DFT results

Calculations on mobile electrons in CuGaCl4 (No. 112) with r2SCAN + spin-orbit coupling yield a peak τ-scaled power factor σS²/τ at 300 K of 2.8 ×10¹⁰ W/(m K² s), a peak τ-scaled power factor σS²/τ at 600 K of 7.6 ×10¹⁰ W/(m K² s) and a peak τ-scaled power factor σS²/τ at 900 K of 13 ×10¹⁰ W/(m K² s).